{"formula": "Ca₄CeN₄", "sg": "C2/m", "xc": "DFT (r2SCAN)", "isochoric heat capacity (50 K) [J/(mol K)]": 27.9, "isochoric heat capacity (100 K) [J/(mol K)]": 90.9, "isochoric heat capacity (200 K) [J/(mol K)]": 165.6, "isochoric heat capacity (298 K) [J/(mol K)]": 193.5, "isochoric heat capacity (600 K) [J/(mol K)]": 216.0, "isochoric heat capacity (1000 K) [J/(mol K)]": 221.4}
{"formula": "Au₃Pd₃Zr", "sg": "P6₃/m", "xc": "DFT (r2SCAN)", "energy above hull [meV/atom]": 75, "cohesive energy [eV/atom]": 4.47, "states at Fermi level [per eV per atom]": 0.39, "unenhanced Sommerfeld coefficient [mJ/(mol K²)]": 6.37, "density [g/cm³]": 14.13, "formation energy with spin-orbit coupling [eV/atom]": -0.447}
{"formula": "Re2O4Cl5", "sg": "P1", "xc": "r2SCAN+rVV10", "isochoric heat capacity (50 K) [J/(mol K)]": 85, "isochoric heat capacity (100 K) [J/(mol K)]": 142, "isochoric heat capacity (200 K) [J/(mol K)]": 200, "isochoric heat capacity (298 K) [J/(mol K)]": 226, "isochoric heat capacity (600 K) [J/(mol K)]": 256, "isochoric heat capacity (1000 K) [J/(mol K)]": 267}
{"formula": "Al₂GeZr", "sg": "I4/mmm", "xc": "PET-OMAD-S (machine-learned potential)", "entropy at 298.15 K [J/(mol K)]": 114.12}
{"formula": "RuTa₃", "sg": "Fm3̄m", "xc": "PBEsol+DMFT", "electronic heat capacity coefficient γ [mJ/(mol K²)]": 4.804}
{"formula": "Al₈DyFe₄", "sg": "I4/mmm", "xc": "DFT (r2SCAN)", "energy above hull [meV/atom]": 0.0, "states at Fermi level [per eV per atom]": 0.47, "unenhanced Sommerfeld coefficient [mJ/(mol K²)]": 14.6, "density [g/cm³]": 5.27, "net moment without 4f moments [μB per formula unit]": 7.03}
{"formula": "AsCa₂Ni₃", "sg": "R3̄m", "xc": "PBEsol+DMFT", "electronic heat capacity coefficient γ [mJ/(mol K²)]": 8.316}
{"formula": "Co₂PtV₂", "sg": "P4/mbm", "xc": "DFT (r2SCAN)", "energy above hull [meV/atom]": 84, "cohesive energy [eV/atom]": 5.14, "states at Fermi level [per eV per atom]": 0.40, "unenhanced Sommerfeld coefficient [mJ/(mol K²)]": 4.70, "density [g/cm³]": 11.26, "formation energy with spin-orbit coupling [eV/atom]": -0.249}
{"formula": "Ti2NbIr5", "sg": "Pbam", "xc": "DFT (r2SCAN)", "energy above hull [meV/atom]": 69, "cohesive energy [eV/atom]": 7.19, "states at Fermi level [per eV per atom]": 0.52, "unenhanced Sommerfeld coefficient [mJ/(mol K²)]": 9.92, "density [g/cm³]": 15.92, "formation energy with spin-orbit coupling [eV/atom]": -0.753}
{"formula": "ordered Hg₀.₄Zn₀.₆O", "sg": "Pc", "xc": "PET-MAD, harmonic, at constant volume, on a structure that the potential relaxed and DFT didn't", "harmonic heat capacity at 298 K by a learned potential [J/(mol K)]": 41.4}
{"formula": "As₂SSc₆Se₃", "sg": "C2/m", "xc": "DFT (r2SCAN)", "energy above hull [meV/atom]": 21, "cohesive energy [eV/atom]": 5.20, "states at Fermi level [per eV per atom]": 0.42, "unenhanced Sommerfeld coefficient [mJ/(mol K²)]": 11.9, "density [g/cm³]": 4.76}
{"formula": "O₄Rb₃Ta", "sg": "Pnma", "xc": "DFT (r2SCAN)", "vibrational entropy (50 K) [J/(mol K)]": 51.2, "vibrational entropy (100 K) [J/(mol K)]": 119.2, "vibrational entropy (200 K) [J/(mol K)]": 214.4, "vibrational entropy (298 K) [J/(mol K)]": 279.2, "vibrational entropy (600 K) [J/(mol K)]": 405.6, "vibrational entropy (1000 K) [J/(mol K)]": 504.0}
{"formula": "NiAs-type ScTe", "sg": "P63/mmc", "xc": "PET-OMAD-S (machine-learned potential)", "entropy at 298.15 K [J/(mol K)]": 74.68}
{"formula": "B₂MgMnO₅", "sg": "P1̄", "xc": "r2SCAN+U", "vibrational entropy (50 K) [J/(mol K)]": 5.4, "vibrational entropy (100 K) [J/(mol K)]": 27.0, "vibrational entropy (200 K) [J/(mol K)]": 81.0, "vibrational entropy (298 K) [J/(mol K)]": 130.5, "vibrational entropy (600 K) [J/(mol K)]": 247.5, "vibrational entropy (1000 K) [J/(mol K)]": 349.2}
{"formula": "Li₈O₆Pb", "sg": "R3̄", "xc": "DFT (r2SCAN)", "isochoric heat capacity (50 K) [J/(mol K)]": 22, "isochoric heat capacity (100 K) [J/(mol K)]": 82, "isochoric heat capacity (200 K) [J/(mol K)]": 207, "isochoric heat capacity (298 K) [J/(mol K)]": 276, "isochoric heat capacity (600 K) [J/(mol K)]": 345, "isochoric heat capacity (1000 K) [J/(mol K)]": 363}
{"formula": "Cu2Co3In3", "sg": "P-62m", "xc": "PBEsol+DMFT", "electronic heat capacity coefficient γ [mJ/(mol K²)]": 74.264}